* Na2MnHf2Te6 (No. 12): r2SCAN+rVV10 3d orbital population per Mn atom (occupied states) 5.4, occupied Mn 3d band centre relative to the VBM -3.26 eV, 5d orbital population per Hf atom (occupied states) 2.7, 5s orbital population per Te atom (occupied states) 1.8, occupied Te 5s band centre relative to the VBM -10.96 eV, 5p orbital population per Te atom (occupied states) 4.7
* K3Ce3PuSe8 (R-3m): r2SCAN+rVV10 3p orbital population per K atom (occupied states) 6.0, normalized first moment of the occupied K 3p projected density of states about EF -13.94 eV, 5d orbital population per Ce atom (occupied states) 1.8, 6d orbital population per Pu atom (occupied states) 2.2
* YNi3ZnAl (No. 10): r²SCAN 4d orbital population per Y atom (occupied states) 2.3, normalized first moment of the occupied Y 4d projected density of states about EF -2.58 eV, 3d orbital population per Ni atom (occupied states) 8.9, normalized first moment of the occupied Ni 3d projected density of states about EF -1.89 eV, 3d orbital population per Zn atom (occupied states) 9.9, normalized first moment of the occupied Zn 3d projected density of states about EF -7.53 eV
* Cs4ThSe4 (No. 12): r2SCAN+rVV10 5p orbital population per Cs atom (occupied states) 5.9, occupied Cs 5p band centre relative to the VBM -8.35 eV, 6d orbital population per Th atom (occupied states) 2.2, 5f orbital population per Th atom (occupied states) 0.6, occupied Th 5f band centre relative to the VBM -0.56 eV, 4p orbital population per Se atom (occupied states) 5.0
* Nb3Mn2Al3 (No. 71): r²SCAN 4d orbital population per Nb atom (occupied states) 4.4, normalized first moment of the occupied Nb 4d projected density of states about EF -2.23 eV, 3d orbital population per Mn atom (occupied states) 5.7, normalized first moment of the occupied Mn 3d projected density of states about EF -2.48 eV, 3p orbital population per Al atom (occupied states) 2.3, normalized first moment of the occupied Al 3p projected density of states about EF -3.19 eV
* C12H8O2 (No. 14): r2SCAN+rVV10 2p orbital population per C atom (occupied states) 2.7, occupied C 2p band centre relative to the VBM -4.74 eV, 1s orbital population per H atom (occupied states) 0.7, occupied H 1s band centre relative to the VBM -5.67 eV, 2p orbital population per O atom (occupied states) 4.6, occupied O 2p band centre relative to the VBM -2.87 eV
* La3NiPt2 (No. 62): r²SCAN 5d orbital population per Pt atom (occupied states) 8.9, normalized first moment of the occupied Pt 5d projected density of states about EF -3.62 eV
* Sr2PbF8 (No. 8): r²SCAN 6s orbital population per Pb atom (occupied states) 0.8, occupied Pb 6s band centre relative to the VBM -6.58 eV, 6p orbital population per Pb atom (occupied states) 0.7, occupied Pb 6p band centre relative to the VBM -3.47 eV, 2p orbital population per F atom (occupied states) 5.6, occupied F 2p band centre relative to the VBM -1.51 eV
* BaCuAgGe2 (I-4m2): r²SCAN 5p orbital population per Ba atom (occupied states) 6.0, normalized first moment of the occupied Ba 5p projected density of states about EF -13.18 eV, 3d orbital population per Cu atom (occupied states) 9.8, normalized first moment of the occupied Cu 3d projected density of states about EF -2.77 eV, 4d orbital population per Ag atom (occupied states) 9.8, normalized first moment of the occupied Ag 4d projected density of states about EF -5.16 eV
* YbTiSbO6 (No. 149): r²SCAN 5s orbital population per Sb atom (occupied states) 0.7, occupied Sb 5s band centre relative to the VBM -7.47 eV, 5p orbital population per Sb atom (occupied states) 1.0, occupied Sb 5p band centre relative to the VBM -4.44 eV, 2p orbital population per O atom (occupied states) 5.0, occupied O 2p band centre relative to the VBM -2.13 eV
* VNiPd14 (No. 123): r²SCAN 3d orbital population per V atom (occupied states) 3.6, normalized first moment of the occupied V 3d projected density of states about EF -2.16 eV, 3d orbital population per Ni atom (occupied states) 8.7, normalized first moment of the occupied Ni 3d projected density of states about EF -1.96 eV, 4d orbital population per Pd atom (occupied states) 9.3, normalized first moment of the occupied Pd 4d projected density of states about EF -2.72 eV
* LaTa2Co9 (No. 166): r²SCAN 5d orbital population per La atom (occupied states) 2.8, normalized first moment of the occupied La 5d projected density of states about EF -3.06 eV, 4f orbital population per La atom (occupied states) 0.3, normalized first moment of the occupied La 4f projected density of states about EF -2.05 eV, 5d orbital population per Ta atom (occupied states) 4.1, normalized first moment of the occupied Ta 5d projected density of states about EF -2.72 eV
* NaUVO5 (No. 15): r2SCAN+U 2p orbital population per O atom (occupied states) 4.7, occupied O 2p band centre relative to the VBM -4.37 eV
* ScMgIn2 (No. 63): r²SCAN 3d orbital population per Sc atom (occupied states) 2.0, normalized first moment of the occupied Sc 3d projected density of states about EF -1.58 eV, 5s orbital population per In atom (occupied states) 1.3, normalized first moment of the occupied In 5s projected density of states about EF -5.83 eV, 5p orbital population per In atom (occupied states) 2.6, normalized first moment of the occupied In 5p projected density of states about EF -2.89 eV
* In3TeCl7 (No. 8): r2SCAN+rVV10 5s orbital population per In atom (occupied states) 0.9, occupied In 5s band centre relative to the VBM -5.95 eV, 5p orbital population per In atom (occupied states) 1.4, 5s orbital population per Te atom (occupied states) 1.7, occupied Te 5s band centre relative to the VBM -9.44 eV, 5p orbital population per Te atom (occupied states) 4.2
* C6H5Cl2NO (No. 14): r2SCAN+rVV10 2p orbital population per N atom (occupied states) 3.1, occupied N 2p band centre relative to the VBM -6.63 eV, 3p orbital population per Cl atom (occupied states) 5.4, occupied Cl 3p band centre relative to the VBM -1.36 eV
* Y6SnTe3Se2 (No. 12): r2SCAN+rVV10 5s orbital population per Te atom (occupied states) 1.6, normalized first moment of the occupied Te 5s projected density of states about EF -12.69 eV, 5p orbital population per Te atom (occupied states) 4.6, normalized first moment of the occupied Te 5p projected density of states about EF -4.32 eV, 4p orbital population per Se atom (occupied states) 4.6, normalized first moment of the occupied Se 4p projected density of states about EF -5.21 eV
* GdNi2B2C (No. 139): r²SCAN 5d orbital population per Gd atom (occupied states) 2.0, normalized first moment of the occupied Gd 5d projected density of states about EF -3.98 eV, 4f orbital population per Gd atom (occupied states) 7.1, normalized first moment of the occupied Gd 4f projected density of states about EF -4.93 eV, 3d orbital population per Ni atom (occupied states) 8.8, normalized first moment of the occupied Ni 3d projected density of states about EF -2.57 eV
* La2Pt6GaB (No. 107): r²SCAN 5d orbital population per La atom (occupied states) 2.0, normalized first moment of the occupied La 5d projected density of states about EF -3.56 eV, 4f orbital population per La atom (occupied states) 0.2, normalized first moment of the occupied La 4f projected density of states about EF -2.56 eV, 5d orbital population per Pt atom (occupied states) 8.9, normalized first moment of the occupied Pt 5d projected density of states about EF -3.56 eV
* Y2Fe3Al9 (No. 63): r²SCAN 4d orbital population per Y atom (occupied states) 2.4, normalized first moment of the occupied Y 4d projected density of states about EF -2.25 eV, 3d orbital population per Fe atom (occupied states) 6.9, normalized first moment of the occupied Fe 3d projected density of states about EF -1.98 eV, 3p orbital population per Al atom (occupied states) 2.2, normalized first moment of the occupied Al 3p projected density of states about EF -3.35 eV
* CaAg2Ga3 (P6/mmm): r²SCAN 4d orbital population per Ag atom (occupied states) 9.7, normalized first moment of the occupied Ag 4d projected density of states about EF -5.68 eV, 4s orbital population per Ga atom (occupied states) 1.2, normalized first moment of the occupied Ga 4s projected density of states about EF -6.73 eV, 4p orbital population per Ga atom (occupied states) 2.6, normalized first moment of the occupied Ga 4p projected density of states about EF -3.41 eV
* Ba2ScAlO5 (No. 8): r²SCAN 2p orbital population per O atom (occupied states) 5.2, occupied O 2p band centre relative to the VBM -1.92 eV
* NiVF6 (No. 2): r2SCAN+U 3d orbital population per Ni atom (occupied states) 8.1, occupied Ni 3d band centre relative to the VBM -2.78 eV, 3d orbital population per V atom (occupied states) 2.7, occupied V 3d band centre relative to the VBM -4.04 eV, 2p orbital population per F atom (occupied states) 5.6, occupied F 2p band centre relative to the VBM -4.24 eV
* TaAg2Au8 (No. 71): r²SCAN 5d orbital population per Ta atom (occupied states) 4.1, normalized first moment of the occupied Ta 5d projected density of states about EF -3.30 eV, 4d orbital population per Ag atom (occupied states) 9.9, normalized first moment of the occupied Ag 4d projected density of states about EF -4.34 eV, 5d orbital population per Au atom (occupied states) 9.7, normalized first moment of the occupied Au 5d projected density of states about EF -4.86 eV